Within PBEsol, YSc4Ni5 in #123 is found to have a unit cell volume of 158.6 Å³ and a number of atoms in the cell of 10.